Simulation summary

| Crystal | Symmetry | Method | Remark | Result |
|---|---|---|---|---|
| rhombohedral C3 Mo2 Zr2 | R3m, no. 160 | PET-OMAD-S (machine-learned potential) | - | unit-cell volume (hexagonal axes, Z = 3) 263.5 Å³ |
| hexagonal Cu1 Pb1 Sr1 | P6₃/mmc, no. 194 | DFT (PBEsol) | - | conventional cell volume (6 atoms) 159.7 Å³ |
| orthorhombic Ir1 Os1 Re1 | Pnma, no. 62 | r2SCAN meta-GGA | - | conventional cell volume (12 atoms) 170.6 Å³ |
| Mn2CoNi | Pmmm | PET-OMat-S (machine-learned potential) | not the ground state | unit-cell volume 42.44 Å³; number of formula units Z 1 |
| cubic Rh1 S1 Sb1 | P2₁3, no. 198 | r2SCAN meta-GGA | - | unit cell volume 223.6 Å³; number of atoms in the cell 12 |
| V2OF5 | P1 | r2SCAN+rVV10 | - | unit cell volume (16 atoms) 191.0 Å³ |
| orthorhombic P1 Sb1 Sr3 | Pmmn, no. 59 | HSE06 hybrid DFT | - | unit-cell volume (10 atoms) 343.7 Å³ |
| tetragonal Cu2 Zn1 | I4/mmm, no. 139 | vdW-DF-C09 | doubtful: it relaxed to a cell whose proportions differ from the given one's by over 8% | unit cell volume (Z = 2) 71.63 Å³; volume per atom 11.94 Å³ |